Simulation summary

formula, symmetry, method, reflectance at 450 nm [%], reflectance at 550 nm [%], reflectance at 633 nm [%], reflectance at 650 nm [%]
TiO, P-6m2, r²SCAN+U, 54, 56, 51, 50
PdPtSe4, P2/m, r²SCAN+rVV10, 60, 58, 56, 55
ordered Ta0.5Nb0.5Mo, P4/mmm, r2SCAN meta-GGA, 54, 51, 55, 57
TaMo2Si6, C222, r2SCAN meta-GGA, 51, 52, 52, 52
Hf4SnC2Te, P-6m2, r2SCAN meta-GGA, 42, 44, 50, 51
LaGe2, Cmmm, r2SCAN meta-GGA, 49, 49, 48, 50
Ti2Ta2Mo, C2/m, r2SCAN meta-GGA, 50, 52, 56, 57
Sr2CaAg4Zn3, P-4m2, r2SCAN meta-GGA, 73, 72, 75, 76
V5Mo4Cr, P4/mmm, r2SCAN meta-GGA, 57, 60, 58, 58
SmGa6, P4/nbm, r2SCAN meta-GGA, 64, 62, 64, 65
Sr3In5, Cmcm, r2SCAN meta-GGA, 60, 60, 56, 57
TiTa3C2As2, P3m1, r2SCAN meta-GGA, 45, 50, 56, 56
Sc2MgGa3, Fmmm, r2SCAN meta-GGA, 51, 53, 53, 53
Sr3Cu3Zn8, Immm, r2SCAN meta-GGA, 56, 64, 65, 65
ZrTa2Ir9, P4/mmm, r2SCAN meta-GGA, 58, 54, 50, 49
TaNi2Zn, P4/mmm, r2SCAN meta-GGA, 44, 59, 61, 61
CaRhIrGa2, I-4m2, r2SCAN meta-GGA, 50, 52, 56, 57
LaBi5, Cmmm, r²SCAN+rVV10, 69, 70, 71, 71
Ti3Mo2Pt, P4/mmm, r2SCAN meta-GGA, 49, 58, 63, 64
Mg5Au2Ga5, C2/m, r2SCAN meta-GGA, 70, 70, 69, 70
MgZn4Sn, F-43m, r2SCAN meta-GGA, 88, 90, 90, 90
LaCrAsO, P4/nmm, r2SCAN meta-GGA, 27, 25, 28, 28
FeIr2Al4, R-3m, r2SCAN meta-GGA, 43, 55, 62, 62
ScSe2S, Cmcm, r²SCAN+rVV10, 46, 49, 70, 70